DFT results

crystal	symmetry	functional	remark	direct-transition absorption onset at α = 1 × 10⁴ cm⁻¹ [eV]	calculated absorption threshold measured from the band-gap energy [eV]	direct-transition absorption onset at α = 10 × 10⁴ cm⁻¹ [eV]	direct absorption coefficient at 589 nm [per μm]	ideal solar cell efficiency η (thickness L = 0.5 μm, direct absorption) [%]
BiCdO2F	P21/m	r²SCAN+rVV10 shifted to the HSE06 gap	-	3.96	0.09	4.59	0.00	0.0
AlICl6	P21	r²SCAN+rVV10 shifted to the HSE06 gap	-	3.59	0.17	4.11	0.00	0.9
C16H18NPS2	P-1, No. 2	r²SCAN+rVV10 shifted to the HSE06 gap	-	3.61	0.11	4.18	0.00	0.6
RbCa2PuCl8	P2/m	r²SCAN+rVV10 shifted to the HSE06 gap	-	5.99	2.38	6.11	0.00	0.0
Ga1 I3 O9	P6_3, No. 173	r²SCAN shifted to the HSE06 gap	-	4.98	0.07	5.15	0.00	0.0
C18 F16	P-1, No. 2	r²SCAN+rVV10 shifted to the HSE06 gap	-	4.07	0.53	4.16	0.00	0.2
Cu2 O4 Pr1 Y1	P-3m1, No. 164	r²SCAN shifted to the HSE06 gap	4f levels left out	3.92	0.10	4.00	0.00	0.1
Bi2 Cd1 Cl12 Cs4	R-3m, No. 166	r²SCAN+rVV10 shifted to the HSE06 gap	-	4.13	0.27	4.34	0.00	0.0
Ac1 Al3 Ca1 O7	P2_1, No. 4	r²SCAN shifted to the HSE06 gap	-	5.95	0.25	7.04	0.00	0.0
C24H21F2NO3	P1, No. 1	r²SCAN+rVV10 shifted to the HSE06 gap	-	4.51	0.01	4.82	0.00	0.0
K2 O4 Ta1 Tl1	Fmm2, No. 42	r²SCAN shifted to the HSE06 gap	-	4.43	0.40	4.46	0.00	0.0
Gd3 O6 Sc1	Cmc2_1, No. 36	r²SCAN shifted to the HSE06 gap	-	5.50	0.27	6.08	0.00	0.0
Bi1 O5 Rb1 Sr2	Immm, No. 71	r²SCAN shifted to the HSE06 gap	-	3.48	0.68	3.93	0.00	1.7
CsDyZnS3	Cmcm	r²SCAN+rVV10 shifted to the HSE06 gap	4f levels left out	3.70	0.10	4.34	0.00	0.5
pentahydroborite (CaB2O(OH)6·2H2O)	-	r²SCAN+rVV10 shifted to the HSE06 gap	-	7.75	0.48	8.68	0.00	0.0
B3 H12 N1	Cmcm, No. 63	r²SCAN+rVV10 shifted to the HSE06 gap	-	7.05	0.30	7.45	0.00	0.0
Ce1 Cl6 Rb1 Sr1	P-31c, No. 163	r²SCAN+U shifted to the HSE06 gap	-	6.39	1.52	7.98	0.00	0.0
As2 K3 O8 Y1	P-3m1, No. 164	r²SCAN shifted to the HSE06 gap	-	6.33	0.46	7.03	0.00	0.0
C7H4BrNO3	P2_1/c, No. 14	r²SCAN+rVV10 shifted to the HSE06 gap	-	3.58	0.10	3.91	0.00	0.9
Cl2 H1 Pu1	R3m, No. 160	r²SCAN+rVV10 shifted to the HSE06 gap	-	3.14	0.17	3.20	0.00	3.0
Br2 Cu2 I1 Tl1	P2_1/m, No. 11	r²SCAN+rVV10 shifted to the HSE06 gap	-	3.58	0.44	3.83	0.00	1.1
La1 O6 Sb1 Zr1	P312, No. 149	r²SCAN shifted to the HSE06 gap	-	5.56	0.48	5.95	0.00	0.0
β-LiErO2	-	r²SCAN shifted to the HSE06 gap	4f levels left out	5.97	0.17	6.84	0.00	0.0
Co1 F6 Fe1 Ni1	P4_2nm, No. 102	r²SCAN+U shifted to the HSE06 gap	-	4.01	0.41	6.16	0.00	0.1
Li2CeN2	P-3m1	r²SCAN shifted to the HSE06 gap	-	2.83	0.12	3.07	0.00	6.3
O2 Pd1	Cmce, No. 64	r²SCAN+rVV10 shifted to the HSE06 gap	-	2.91	0.35	3.24	0.00	4.9
C9H8BrIOSe	P2_1, No. 4	r²SCAN+rVV10 shifted to the HSE06 gap	-	3.69	0.22	4.00	0.00	0.8
Br6 Cs3 Np1	P2_1/c, No. 14	r²SCAN+rVV10 shifted to the HSE06 gap	-	4.87	1.07	5.09	0.00	0.0
Mn1 O10 P2 V2	P2_1/c, No. 14	r²SCAN+U shifted to the HSE06 gap	-	3.17	0.06	3.62	0.00	2.9
Cl2 Co2 O5 Sr3	Imm2, No. 44	r²SCAN+U shifted to the HSE06 gap	-	2.85	0.21	2.86	0.00	5.8
C1 N2 O2 Tm2	P-3m1, No. 164	r²SCAN shifted to the HSE06 gap	4f levels left out	6.17	0.89	6.53	0.00	0.0
Cl2 F2 K2 Pb1	I4/mmm, No. 139	r²SCAN+rVV10 shifted to the HSE06 gap	-	4.37	0.00	4.82	0.00	0.0